Simulation summary

- rhombohedral ScAl(BO$_{3}$)$_{2}$ (No. 148): r2SCAN shifted to the HSE06 gap refractive index perpendicular to the c axis at 589 nm 1.81, index of refraction for c-polarized light (589 nm) 1.75
- monoclinic RbTlNiBr$_{4}$ (No. 11): r2SCAN+U+rVV10 shifted to the HSE06 gap n (λ = 589 nm, E at 30° to a) 1.93, refractive index n for 589 nm light polarised nearly perpendicular to (010) 1.94, refractive index at 589 nm at 8° to the c axis 2.03
- triclinic (NO)(IF$_{5}$)(NO$_{3}$) (No. 2): r2SCAN+rVV10 shifted to the HSE06 gap n (λ = 589 nm, E at 49° to a) 1.68, refractive index at 589 nm at 25° to the c axis 1.78, n (λ = 589 nm, E at 43° to a) 1.99
- triclinic C$_{10}$H$_{12}$O$_{2}$S$_{4}$W (No. 2): r2SCAN+rVV10 shifted to the HSE06 gap refractive index at 589 nm at 18° to the c axis 2.83, n (λ = 589 nm, E at 11° to a) 2.26, principal refractive index at 589 nm (27° from b) 2.92
- orthorhombic SrCuCmS$_{3}$ (No. 63): r2SCAN shifted to the HSE06 gap n$_{a}$(589 nm) 2.68, index of refraction for b-polarized light (589 nm) 2.56, index of refraction for c-polarized light (589 nm) 2.69
- monoclinic TlNb$_{2}$PS$_{10}$ (No. 7): r2SCAN+rVV10 shifted to the HSE06 gap n (λ = 589 nm, E nearly ⊥ bc) 2.70, index of refraction for b-polarized light (589 nm) 2.74, refractive index at 589 nm at 3° to the c axis 2.99
- tetragonal Y$_{2}$PoO$_{2}$ (No. 139): r2SCAN shifted to the HSE06 gap refractive index perpendicular to the c axis at 589 nm 3.25, index of refraction for c-polarized light (589 nm) 2.60
- Tl3Tb2DyTe6 (C2/m): r2SCAN+rVV10 shifted to the HSE06 gap index of refraction for b-polarized light (589 nm) 3.50, n$_{a}$(589 nm) 3.50, refractive index n for 589 nm light polarised normal to (001) 3.57